Simulation summary

According to r2SCAN+rVV10 with HSE06 band edges, the point defect Hg_S in alpha-mercury(II) sulfide (remark: further charges may be stable) has a zero-phonon line energy E_ZPL for capture of an electron by the defect with charge +2 of 1.14 eV, a Franck–Condon shift for electron capture at charge +2 of 0.50 eV, an average phonon energy ⟨ħω⟩ for electron trapping at a defect of charge +2 of 13 meV, a lower limit of the Huang-Rhys parameter for electron capture at q = +2 of 37.9, a classical activation energy for non-radiative electron capture by a centre of charge +2 of 0.20 eV and a vertical emission energy for radiative electron capture by the +2 state of 0.63 eV.

At the r2SCAN with HSE06 band edges level, the point defect Cd_Ag in Cu3Ag3P2S8 (P1) (Wyckoff position 1a (0.01, 0.47, 0.74)) (remark: further charges may be stable) shows a zero-phonon line (ZPL) for hole capture at q = -1 of 1.88 eV, a lattice reorganization energy λ (h⁺ capture, initial q = -1) of 0.53 eV, a mean energy of the phonons coupled to hole capture by a centre of charge -1 of 28 meV, a S (Huang–Rhys, lower bound) for h⁺ capture at q = -1 of 18.9, a classical hole capture barrier from the configuration coordinate diagram (initial charge -1) of 0.85 eV and a PL band maximum ħω_max for radiative capture of a VBM hole in charge state -1 of 1.34 eV.

At the r2SCAN with HSE06 band edges level, the point defect P_S in marcasite ferrous disulfide (remark: further charges may be stable) shows a zero-phonon line energy E_ZPL for capture of an electron by the defect with charge 0 of 1.23 eV, a Franck–Condon shift for electron capture at charge 0 of 0.31 eV, an average phonon energy ⟨ħω⟩ for electron trapping at a defect of charge 0 of 40 meV, a lower limit of the Huang-Rhys parameter for electron capture at q = 0 of 7.7, a classical activation energy for non-radiative electron capture by a centre of charge 0 of 0.70 eV and a vertical emission energy for radiative electron capture by the 0 state of 0.93 eV.

According to r2SCAN with HSE06 band edges, the point defect V_O in Sr2AlNbO6 (strontium aluminum niobate) (Fm-3m) has a zero-phonon line (ZPL) for hole capture at q = +1 of 3.22 eV, a lattice reorganization energy λ (h⁺ capture, initial q = +1) of 1.07 eV, a mean energy of the phonons coupled to hole capture by a centre of charge +1 of 63 meV, a S (Huang–Rhys, lower bound) for h⁺ capture at q = +1 of 16.9, a classical hole capture barrier from the configuration coordinate diagram (initial charge +1) of 1.08 eV and a PL band maximum ħω_max for radiative capture of a VBM hole in charge state +1 of 2.15 eV.

At the r2SCAN with HSE06 band edges level, the point defect V_Se in CaGa2Se4 (calcium selenogallate) (Fddd) (Wyckoff position 32h (0.0, 0.25, 0.66)) (remark: further charges may be stable) shows a zero-phonon line (ZPL) for hole capture at q = -1 of 2.28 eV, a lattice reorganization energy λ (h⁺ capture, initial q = -1) of 0.51 eV, a mean energy of the phonons coupled to hole capture by a centre of charge -1 of 19 meV, a S (Huang–Rhys, lower bound) for h⁺ capture at q = -1 of 27.0, a classical hole capture barrier from the configuration coordinate diagram (initial charge -1) of 1.55 eV and a PL band maximum ħω_max for radiative capture of a VBM hole in charge state -1 of 1.78 eV.

At the r2SCAN+rVV10 with HSE06 band edges level, interstitial H in HfS3 (Cmcm) (remark: further charges may be stable) shows a zero-phonon line (ZPL) for hole capture at q = 0 of 0.97 eV and a classical hole capture barrier from the configuration coordinate diagram (initial charge 0) of 0.00 eV.

At the r2SCAN with HSE06 band edges level, the point defect Au_Sr in Au2SrO4 (I41/a) shows a zero-phonon line (ZPL) for hole capture at q = -1 of 2.00 eV, a lattice reorganization energy λ (h⁺ capture, initial q = -1) of 0.24 eV, a mean energy of the phonons coupled to hole capture by a centre of charge -1 of 31 meV and a PL band maximum ħω_max for radiative capture of a VBM hole in charge state -1 of 1.77 eV.

According to r2SCAN with HSE06 band edges, F on O's site in fergusonite YNbO4 (C2/c) (site 8f at 0.16 0.29 0.66) (remark: further charges may be stable) has a zero-phonon line (ZPL) for hole capture at q = 0 of 4.08 eV, a lattice reorganization energy λ (h⁺ capture, initial q = 0) of 0.93 eV, a mean energy of the phonons coupled to hole capture by a centre of charge 0 of 77 meV, a S (Huang–Rhys, lower bound) for h⁺ capture at q = 0 of 12.1 and a PL band maximum ħω_max for radiative capture of a VBM hole in charge state 0 of 3.14 eV.

At the r2SCAN with HSE06 band edges level, Cu on Zn's site in ZnSeO3 (Pnma) shows a zero-phonon line (ZPL) for hole capture at q = -1 of 2.70 eV, a lattice reorganization energy λ (h⁺ capture, initial q = -1) of 0.72 eV, a mean energy of the phonons coupled to hole capture by a centre of charge -1 of 55 meV, a S (Huang–Rhys, lower bound) for h⁺ capture at q = -1 of 13.2, a classical hole capture barrier from the configuration coordinate diagram (initial charge -1) of 1.35 eV and a PL band maximum ħω_max for radiative capture of a VBM hole in charge state -1 of 1.98 eV.

At the r2SCAN with HSE06 band edges level, the point defect Ho_Sr in TiMg3SrN4 (I41/a) (remark: further charges may be stable) shows a zero-phonon line (ZPL) for hole capture at q = 0 of 3.01 eV, a lattice reorganization energy λ (h⁺ capture, initial q = 0) of 0.45 eV, a mean energy of the phonons coupled to hole capture by a centre of charge 0 of 49 meV, a S (Huang–Rhys, lower bound) for h⁺ capture at q = 0 of 9.3, a classical hole capture barrier from the configuration coordinate diagram (initial charge 0) of 3.61 eV and a PL band maximum ħω_max for radiative capture of a VBM hole in charge state 0 of 2.56 eV.

At the r2SCAN+rVV10 with HSE06 band edges level, the point defect Re_Mo in ordered W0.5Mo0.5S2 (P-6m2) shows a zero-phonon line (ZPL) for hole capture at q = 0 of 0.91 eV, a lattice reorganization energy λ (h⁺ capture, initial q = 0) of 0.19 eV, a mean energy of the phonons coupled to hole capture by a centre of charge 0 of 24 meV, a S (Huang–Rhys, lower bound) for h⁺ capture at q = 0 of 8.0, a classical hole capture barrier from the configuration coordinate diagram (initial charge 0) of 0.69 eV and a PL band maximum ħω_max for radiative capture of a VBM hole in charge state 0 of 0.72 eV.

At the r2SCAN+rVV10 with HSE06 band edges level, the point defect F_Se in ordered Cd0.5Zn0.5Se (P-4m2) shows a zero-phonon line (ZPL) for hole capture at q = -1 of 1.23 eV, a lattice reorganization energy λ (h⁺ capture, initial q = -1) of 0.53 eV, a mean energy of the phonons coupled to hole capture by a centre of charge -1 of 18 meV, a S (Huang–Rhys, lower bound) for h⁺ capture at q = -1 of 28.5, a classical hole capture barrier from the configuration coordinate diagram (initial charge -1) of 0.23 eV and a PL band maximum ħω_max for radiative capture of a VBM hole in charge state -1 of 0.70 eV.

According to r2SCAN+rVV10 with HSE06 band edges, the point defect Se_Cd in ordered Cd0.25Zn0.75Se (P-4m2) has a zero-phonon line (ZPL) for hole capture at q = -1 of 1.61 eV, a lattice reorganization energy λ (h⁺ capture, initial q = -1) of 1.01 eV, a mean energy of the phonons coupled to hole capture by a centre of charge -1 of 10 meV, a S (Huang–Rhys, lower bound) for h⁺ capture at q = -1 of 98.8, a classical hole capture barrier from the configuration coordinate diagram (initial charge -1) of 0.09 eV and a PL band maximum ħω_max for radiative capture of a VBM hole in charge state -1 of 0.61 eV.

According to r2SCAN+rVV10 with HSE06 band edges, Fe on Ge's site in Ba2GeTe2Se2 (P21/m) has a zero-phonon line energy E_ZPL for capture of an electron by the defect with charge 0 of 0.99 eV, a Franck–Condon shift for electron capture at charge 0 of 0.26 eV, an average phonon energy ⟨ħω⟩ for electron trapping at a defect of charge 0 of 19 meV, a lower limit of the Huang-Rhys parameter for electron capture at q = 0 of 13.6, a classical activation energy for non-radiative electron capture by a centre of charge 0 of 0.50 eV and a vertical emission energy for radiative electron capture by the 0 state of 0.73 eV.

According to r2SCAN with HSE06 band edges, F on O's site in Sr6TiO8 (Fm-3m) (site 24e at 0.2 0 0) (remark: further charges may be stable; Its formation energy is below zero at every Fermi level, so either the crystal takes up this defect in bulk, or a competing phase that would limit it isn't listed) has a zero-phonon line (ZPL) for hole capture at q = 0 of 3.70 eV, a lattice reorganization energy λ (h⁺ capture, initial q = 0) of 1.13 eV, a mean energy of the phonons coupled to hole capture by a centre of charge 0 of 55 meV, a S (Huang–Rhys, lower bound) for h⁺ capture at q = 0 of 20.5, a classical hole capture barrier from the configuration coordinate diagram (initial charge 0) of 1.47 eV and a PL band maximum ħω_max for radiative capture of a VBM hole in charge state 0 of 2.58 eV.

According to r2SCAN+rVV10 with HSE06 band edges, the point defect Al_W in tungstenite (tungsten(IV) sulfide) (P63/mmc) (remark: further charges may be stable) has a zero-phonon line energy E_ZPL for capture of an electron by the defect with charge 0 of 1.20 eV, a Franck–Condon shift for electron capture at charge 0 of 0.06 eV, a vertical emission energy for radiative electron capture by the 0 state of 1.14 eV and a spectral width of the emission at room temperature (e⁻ capture, initial q = 0) of 0.13 eV.